| crystal | space group | system | theory | remark | energy of defect formation with the Fermi level at the gap centre [eV] |
|---|---|---|---|---|---|
| tungstenite (tungsten(IV) sulfide) | P6$_3$/mmc | Ta$_{W}$ center, at the chemical potential limit most favorable to the defect | r²SCAN+rVV10 with HSE06 band edges | - | -0.57 |
| ZnBeTe$_2$ | Pmn2$_1$ | Ho$_{Zn}$ center, at the chemical potential limit most favorable to the defect | r²SCAN+rVV10 with HSE06 band edges | further charges may be stable | 2.46 |
| chalcopyrite BeGeAs$_2$ | - | Sb$_{Ge}$ center, at the chemical potential limit most favorable to the defect | r²SCAN with HSE06 band edges | - | 0.94 |
| Ag$_2$Ti$_4$O$_9$ | C2/m | Ag$_{i}$ center, equilibrated with the crystal's decomposition phases | r²SCAN with HSE06 band edges | - | 0.61 |
| Cu$_2$CdSiSe$_3$S | Cm | V$_{S}$ center, at the chemical potential limit most favorable to the defect | r²SCAN with HSE06 band edges | further charges may be stable | 1.87 |
| M-yttrium orthoniobate | - | Er$_{Y}$ center, at the chemical potential limit most favorable to the defect | r²SCAN with HSE06 band edges | - | 0.10 |
| Cd$_3$BeTe$_4$ | P$\bar{4}$3m | N$_{Te}$ center, at the chemical potential limit most favorable to the defect | r²SCAN+rVV10 with HSE06 band edges | - | 3.50 |
| ordered BeTe$_{0.5}$Se$_{0.5}$ | I$\bar{4}$2d | Te$_{Se}$ center, at the chemical potential limit most favorable to the defect | r²SCAN with HSE06 band edges | - | 0.09 |
| SrBiO3 | P21/c | O vacancy, site 4e at 0.23 0.69 0.45, in equilibrium with the phases into which the crystal would decompose | r²SCAN with HSE06 band edges | further charges may be stable | 1.08 |
| Mg$_2$B$_{24}$C | P$\bar{4}$n2 | V$_{C}$ center, at the chemical potential limit most favorable to the defect | r²SCAN with HSE06 band edges | further charges may be stable | 2.59 |
| BaSm2PtO5 | P4/mbm | substitutional magnesium impurity at the samarium site, in the growth that favours it most | r²SCAN with HSE06 band edges | further charges may be stable | 0.42 |
| LaY7O12 | C2/c | Mg on Y's site, site 4b at 0 0.5 0, in the growth that favours it most | r²SCAN with HSE06 band edges | - | 0.72 |
| CaCu$_2$O$_4$ | I4$_1$/a | Y$_{Ca}$ center, equilibrated with the crystal's decomposition phases | r²SCAN with HSE06 band edges | further charges may be stable | -0.83 |
| Cu$_2$P$_7$ | C2/m | Ge$_{P}$ center, 8j site at (0.12, 0.34, 0.17), most favorable growth conditions for the defect | r²SCAN with HSE06 band edges | - | 0.44 |
| Cu2ZrTe3 | C2/m | N on Te's site, site 4i at 0.08 0 0.82, in the growth that favours it most | r²SCAN+rVV10 with HSE06 band edges | - | 1.41 |
| Ag$_5$(PO$_4$)Se | P4/nmm | Sr$_{Ag}$ center, growth environment most conducive to this defect, lattice site 2c (0.25, 0.25, 0.03) | r²SCAN with HSE06 band edges | further charges may be stable | 1.72 |
| ordered Mg$_{0.75}$Zn$_{0.25}$Te | P$\bar{4}$3m | V$_{Zn}$ center, at the chemical potential limit most favorable to the defect | r²SCAN+rVV10 with HSE06 band edges | - | 1.29 |
| CoSb2-type rhodium diphosphide | - | H$_{i}$ center, at the chemical potential limit most favorable to the defect | r²SCAN with HSE06 band edges | further charges may be stable | 1.74 |
| Ba3HfF10 | Cmcm | interstitial F, in the growth that favours it most | r²SCAN with HSE06 band edges | - | -1.21 |
| Rb4Mg3H10 | Cmce | Cu on Mg's site, site 8f at 0 0.12 0.84, in equilibrium with the phases into which the crystal would decompose | r²SCAN with HSE06 band edges | further charges may be stable | 2.34 |
| vanadyl trifluoride | P2$_1$/c | v$_{O}$ center, equilibrated with the crystal's decomposition phases | r²SCAN+rVV10 with HSE06 band edges | further charges may be stable | 0.60 |
| Sr$_3$O(CO$_4$) | I4/mcm | S$_{O}$ center, position 16l, fractional coordinates 0.12, 0.62, 0.33, optimal growth conditions for incorporating the defect | r²SCAN with HSE06 band edges | - | 2.35 |
| Rb2In2(Te4O10)(TeO3)2 | P-1 | F on O's site, site 2i at 0.27 0.89 0.15, in the growth that favours it most | r²SCAN with HSE06 band edges | further charges may be stable | 0.45 |
| Rb$_2$AgNbS$_4$ | Fddd | V$_{Ag}$ center, at the chemical potential limit most favorable to the defect | r²SCAN+rVV10 with HSE06 band edges | - | 0.44 |
| AuAlTe2 | Ibam | Si on Al's site, in the growth that favours it most | r²SCAN+rVV10 with HSE06 band edges | - | 0.67 |
| HgCd$_2$Se$_3$ | Cc | Cd$_{Hg}$ center, at the chemical potential limit most favorable to the defect | r²SCAN+rVV10 with HSE06 band edges | - | -0.06 |
| Sr$_2$PO$_3$N | Pnma | V$_{Sr}$ center, growth environment most conducive to this defect, lattice site 4c (0.16, 0.25, 0.58) | r²SCAN with HSE06 band edges | - | 1.71 |
| Y$_4$Si$_2$O$_7$S$_3$ | I4$_1$/amd | Zr$_{Y}$ center, 16g site at (0.17, 0.42, 0.88), under growth conditions most favorable to the defect | r²SCAN with HSE06 band edges | further charges may be stable | 0.77 |
| Sr3Ta6Si4O26 | P-62m | O vacancy, site 3f at 0.78 0 0, in the growth that favours it most | r²SCAN with HSE06 band edges | further charges may be stable | -2.02 |
| ZnP$_2$S$_6$ | C2/c | As$_{S}$ center, Wyckoff position 8f (0.15, 0.44, 0.58), at the chemical potential limit most favorable to the defect | r²SCAN with HSE06 band edges | - | 1.84 |
| La$_4$Bi$_2$S$_9$ | Pnma | N$_{S}$ center, growth environment most conducive to this defect, lattice site 4c (0.44, 0.25, 0.21) | r²SCAN+rVV10 with HSE06 band edges | - | 3.03 |
| IGZO | R3m | Li$_{Zn}$ center, at the chemical potential limit most favorable to the defect | r²SCAN with HSE06 band edges | - | 1.44 |